Calculated properties

GGA-PBEsol run on Cr2Sc2CSi2 (C2/m, monoclinic), [001] axis strained uniaxially by +1% finished: volume = 14.0 Å³/atom
HSE run on C14H12O10Pb2S2 (P21/c, monoclinic) finished: theoretical band gap = 3.84 eV
r²SCAN run on ZnNi2O4 (I41/a) finished: formation energy = -1.28 eV/atom
r²SCAN run on Ir2Ni6V (C2/m, monoclinic) finished: plasma frequency = 3.90 eV, rms Fermi velocity = 2.83 ×10⁵ m/s, resistivity times mean free path = 10.2 ×10⁻¹⁶ Ω m², lowest plasma frequency = 3.46 eV, highest plasma frequency = 4.27 eV, resistivity times mean free path along best axis = 8.86 ×10⁻¹⁶ Ω m²
HSE run on bromellite (beryllia), oxygen divacancy (VO–VO) (remark: v_O–v_O(+4) may not be converged) finished: net spin moment (charge +4) = 0 μB
r2SCAN+rVV10 run on CH3NH3AsO2·H2O (P21, monoclinic), (100) surface plane, terminated by a half-occupied layer of H, with a half-occupied layer of H, C (out of CN), N (out of CN), a half-occupied layer of H, a half-occupied layer of H and O beneath, from the bulk band edges finished: surface electron affinity = -0.11 eV
r2SCAN shifted to the HSE06 gap run on LiCa2Fe2N3 (C2/c) finished: theoretical onset above band gap = 0.27 eV, onset of direct absorption at 10 per μm = 2.13 eV, direct absorption at 589 nm = 9.3 per μm, efficiency of an ideal solar cell 0.5 μm thick by direct absorption = 23.4 %
r2SCAN+rVV10 with HSE06 band edges run on rhombohedral AlF3 (11-20) deposited on orthorhombic Ca2SiO4 (100) finished: valence offset (film less substrate) = -4.14 eV, conduction offset (film less substrate) = 0.678 eV